{"compound": "stannite-type HgCu2GeTe4", "system": "temperature: 300", "method": "HSE06 hybrid DFT", "proportion of heat-carrying phonon scattering due to 4-phonon interactions at room temperature (Peierls-Boltzmann equation, HSE06 hybrid functional) [%]": 18.9, "Λ at κ_cum/κ_L = 0.5 (HSE06 phonon BTE, 300 K) [nm]": 109.2}
{"compound": "HfSe5", "space_group": "Cmcm", "method": "HSE06+D3", "proportion of heat-carrying phonon scattering due to 4-phonon interactions at room temperature (Peierls-Boltzmann equation, HSE06 hybrid functional) [%]": 9.8, "Λ at κ_cum/κ_L = 0.5 (HSE06 phonon BTE, 300 K) [nm]": 16.4, "fraction of bulk lattice thermal conductivity retained at a grain size of 50 nm at room temperature (HSE06) [%]": 69.8}
{"compound": "rhombohedral Sn2Te3", "space_group": "R-3m", "method": "HSE06+D3", "proportion of heat-carrying phonon scattering due to 4-phonon interactions at room temperature (Peierls-Boltzmann equation, HSE06 hybrid functional) [%]": 8.0, "Λ at κ_cum/κ_L = 0.5 (HSE06 phonon BTE, 300 K) [nm]": 13.3}